Computed values

Cr2CoIr5 in Amm2 by r2SCAN (remark: metallic, and in good metals electrons carry most of the heat) => B/G ratio 1.62, longitudinal acoustic velocity 5.09 km s⁻¹, shear wave velocity 2.96 km s⁻¹, average speed of sound 3.28 km s⁻¹, Θ$_D$ 411 K, minimum phonon thermal conductivity 1.1 W/m-K
SrRh2Ga2 in Fddd by r2SCAN (remark: metallic, and in good metals electrons carry most of the heat) => B/G ratio 2.59, longitudinal acoustic velocity 4.31 km s⁻¹, shear wave velocity 2.18 km s⁻¹, average speed of sound 2.44 km s⁻¹, Θ$_D$ 266 K, minimum phonon thermal conductivity 0.65 W/m-K
rhombohedral Ca-Y-Pt compound Ca$_3$YPt$_8$ in R3m, no. 160 by r2SCAN (remark: metallic, and in good metals electrons carry most of the heat) => B/G ratio 2.36, longitudinal acoustic velocity 4.29 km s⁻¹, shear wave velocity 2.23 km s⁻¹, average speed of sound 2.50 km s⁻¹, Θ$_D$ 281 K, minimum phonon thermal conductivity 0.69 W/m-K
trigonal YFeTeO$_6$ in P$\bar{3}$1c, no. 163 by r²SCAN+U => B/G ratio 2.10, longitudinal acoustic velocity 6.84 km s⁻¹, shear wave velocity 3.69 km s⁻¹, average speed of sound 4.12 km s⁻¹, Θ$_D$ 529 K, minimum phonon thermal conductivity 1.5 W/m-K